Simulation summary

LaYSb (I4/mmm, #139) by r2SCAN+rVV10 => ε2 at 3 eV excluding the intraband (Drude) term 12, ε2 at 5 eV excluding the intraband (Drude) term 6.7
Al2GeSe (I-42d, #122), V(Se), Δμ at the growth limit of lowest defect ΔHf by r2SCAN with HSE06 band edges (remark: further charges may be stable) => defect formation energy E^f for a mid-gap Fermi level 2.45 eV
MnWMoO6 (Pc) by r2SCAN+U => magnitude of the Mn spin magnetic moment with spin-orbit coupling 4.13 μ_B, magnitude of the Mo spin magnetic moment with spin-orbit coupling 1.03 μ_B, total spin mag. moment incl. SO coupling 3.00 μB per formula unit
HgBiSbF8 (Cm, #8) by DFT-r2SCAN => mean electronic dielectric constant ε∞ 3.002, direction-averaged n(0) 1.733
CsK2Sb2Br9 (P-3m1, #164) by r2SCAN+rVV10 => 5p-projected electron count per Sb site in the occupied bands 2.2, 4p-projected electron count per Br site in the occupied bands 5.5, Br 4p-band center vs. VBM (occupied states) -2.56 eV
Ba4SiAs4 (P-43n) by r2SCAN+rVV10 => distance to the convex hull 0.0 meV atom⁻¹, cohesive energy (E_coh) 4.12 eV atom⁻¹, crystallographic density Dx 4.92 g/cc
CrNp2S6 (P21/c, #14) by DFT-HSE06 => theoretical Eg 0.00 eV
Na2Al(OH)4Cl (P4/nmm, #129) by DFT-r2SCAN => distance to the convex hull 6 meV atom⁻¹, cohesive energy (E_coh) 4.13 eV atom⁻¹, crystallographic density Dx 2.08 g/cc
ErFe3(BO3)4 (R32) by r2SCAN+U => mean local plus induced spin moment per Fe atom 5 μ_B
TmBi2O4Br (P4/mmm, #123), calculated at 300 K by DFT-r2SCAN => phonon frequency below which 50% of the heat is carried for a grain size of 100 nm 71 cm⁻¹, phonon frequency below which 90% of the heat is carried for a grain size of 100 nm 328 cm⁻¹
NbIn3 (Fmmm, #69) by DFT-PBEsol => theoretical Eg 0.00 eV
LuSF (R-3m, #166), strained +3.38% in shear between [0001] and [11-20] by TASK (remark: doubtful) => CBM effective mass 0.55 m_0
K2SnHfSe4 (P2/m), +2.25% shear strain between [100] and [010] by DFT-r2SCAN => average nearest-neighbor distance ⟨dNN⟩ 2.871 angstrom, shortest Hf–neighbor distance in the first coordination shell 2.667 angstrom, largest Hf–ligand distance in the first coordination shell 2.760 angstrom
Ba2Ag4SbAs3 (P-4m2) by DFT-r2SCAN => N_5d(EF) of Ba in states/(eV·Ba atom) 0.18, N_4d(EF) of Ag in states/(eV·Ag atom) 0.10, N_5s(EF) of Sb in states/(eV·Sb atom) 0.043, N_5p(EF) of Sb in states/(eV·Sb atom) 0.51, N_4s(EF) of As in states/(eV·As atom) 0.020, N_4p(EF) of As in states/(eV·As atom) 0.53
Ca2NiPtO6 (P21/c, #14) by DFT-HSE06 => theoretical Eg (one spin channel) 3.52 eV
Sr4GaBi4 (P42/nmc, #137) by r2SCAN+rVV10 => plasma frequency 1.82 eV, rms band velocity at the Fermi level 3.16 ×10⁵ m/s, electrical resistivity times electron MFP 51.8 ×10⁻¹⁶ Ω m², smallest principal plasma frequency 1.79 eV, largest principal value of ωp 1.83 eV, ρλ along the most favorable axis 51.4 ×10⁻¹⁶ Ω m²